Simulation summary

Formula; Symmetry; Functional; Exfoliation energy E_exf with the layer frozen at its bulk geometry [meV/Å²]; Interlayer spacing in the crystal [Å]; Shortest interlayer contact [Å]
Te₂SO₇; Pmn2₁; r²SCAN+rVV10; 93.2; 6.93; 2.85